According to r2SCAN, Lu₂CaO₄ [No. 63] has a cell volume V of 373.0 Å³ and a number of formula units Z of 4.

At the r2SCAN level, Li7Sc3Zr3S13 [P3m1] shows a cell volume V (26 atoms) of 471.9 Å³ and a volume per atom of 18.15 Å³.

According to r2SCAN+rVV10, CrOF [P41212] has a cell volume V (Z = 4) of 124.2 Å³.

According to r2SCAN, Sn₂SrAs₂ [No. 166] has a cell volume V (hexagonal axes) of 420.2 Å³ and a number of atoms in the cell of 15.